compound; functional; remark; result
InAsP (P content 43.75%)/In0.5625Al0.4375As0.125P0.875 heterojunction, (110) orientation, at the in-plane lattice constant of InP; HSE06 with spin–orbit coupling; -; "conduction band step from InAs0.5625P0.4375 to In0.5625Al0.4375As0.125P0.875 0.535 eV; valence band step from In0.5625Al0.4375As0.125P0.875 to InAs0.5625P0.4375 0.417 eV; computed bandgap of InAs0.5625P0.4375 0.791 eV; computed bandgap of In0.5625Al0.4375As0.125P0.875 1.74 eV"
Ge/HgZnS (Hg content 50%) heterojunction, (110) orientation, at the in-plane lattice constant of GaAs; HSE06 with spin–orbit coupling; this method failed a lab check: barrier for electrons; conduction band step from Ge to Hg0.5Zn0.5S -0.626 eV
CdZnO (Cd content 6.25%)/MgZnO (Mg content 31.25%) heterojunction, (0001) orientation, at the in-plane lattice constant of GaN; HSE06 with spin–orbit coupling; -; "conduction band step from Cd0.0625Zn0.9375O to Mg0.3125Zn0.6875O 0.591 eV; computed bandgap of Cd0.0625Zn0.9375O 2.264 eV; computed bandgap of Mg0.3125Zn0.6875O 3.141 eV"
In0.1875Al0.125Ga0.6875As/In0.125Al0.5Ga0.375As0.8125Sb0.1875 heterojunction, (001) orientation, at the in-plane lattice constant of GaAs; HSE06 with spin–orbit coupling; -; "conduction band step from In0.1875Al0.125Ga0.6875As to In0.125Al0.5Ga0.375As0.8125Sb0.1875 0.329 eV; valence band step from In0.125Al0.5Ga0.375As0.8125Sb0.1875 to In0.1875Al0.125Ga0.6875As -0.0659 eV; computed bandgap of In0.1875Al0.125Ga0.6875As 1.23 eV; computed bandgap of In0.125Al0.5Ga0.375As0.8125Sb0.1875 1.49 eV"
Si/SiGe (Ge content 81.25%) heterojunction, (001) orientation, at the in-plane lattice constant of Si0.6875Ge0.3125; HSE06 with spin–orbit coupling; -; "conduction band step from Si to Si0.1875Ge0.8125 0.495 eV; valence band step from Si0.1875Ge0.8125 to Si -0.690 eV; computed bandgap of Si 0.918 eV; computed bandgap of Si0.1875Ge0.8125 0.723 eV"
In0.5625Al0.125Ga0.3125As/In0.4375Al0.5625As0.875Sb0.125 heterojunction, (001) orientation, at the in-plane lattice constant of InP; HSE06 with spin–orbit coupling; -; "conduction band step from In0.5625Al0.125Ga0.3125As to In0.4375Al0.5625As0.875Sb0.125 0.511 eV; valence band step from In0.4375Al0.5625As0.875Sb0.125 to In0.5625Al0.125Ga0.3125As 0.0462 eV; computed bandgap of In0.5625Al0.125Ga0.3125As 0.771 eV; computed bandgap of In0.4375Al0.5625As0.875Sb0.125 1.33 eV"
Al0.25Ga0.75As/Al0.75Ga0.25As on Al0.75Ga0.25As(001); HSE06 with spin–orbit coupling; -; "conduction band step from Al0.25Ga0.75As to Al0.75Ga0.25As 0.073 eV; valence band step from Al0.75Ga0.25As to Al0.25Ga0.75As 0.298 eV; computed bandgap of Al0.25Ga0.75As 1.605 eV; computed bandgap of Al0.75Ga0.25As 1.976 eV"
SrZr0.5Sn0.5O3/KTaO3 heterojunction, (001) orientation, at the in-plane lattice constant of KTaO3; a dielectric-dependent hybrid with spin–orbit coupling; this method failed a lab check: barrier for electrons; conduction band step from SrZr0.5Sn0.5O3 to KTaO3 -2.616 eV
Al0.1875Ga0.8125N/In0.1875Al0.8125N on GaN(10−10); HSE06 with spin–orbit coupling; -; "conduction band step from Al0.1875Ga0.8125N to In0.1875Al0.8125N 0.0409 eV; computed bandgap of Al0.1875Ga0.8125N 3.50 eV; computed bandgap of In0.1875Al0.8125N 3.59 eV"
AlAs0.0625P0.1875Sb0.75/ZnTe on GaSb(110); HSE06 with spin–orbit coupling; this method failed a lab check: barrier for electrons; conduction band step from AlAs0.0625P0.1875Sb0.75 to ZnTe 0.267 eV
β-Ga2O3/β-AlGaO3 heterojunction, (001) orientation, at the in-plane lattice constant of β-AlGaO3; a dielectric-dependent hybrid with spin–orbit coupling; -; "conduction band step from β-Ga2O3 to β-AlGaO3 0.994 eV; computed bandgap of β-Ga2O3 5.26 eV; computed bandgap of β-AlGaO3 6.35 eV"
Ba0.5Sr0.5TiO3/LaScO3 on LaScO3(001); a dielectric-dependent hybrid with spin–orbit coupling; this method failed a lab check: barrier for electrons; conduction band step from Ba0.5Sr0.5TiO3 to LaScO3 2.59 eV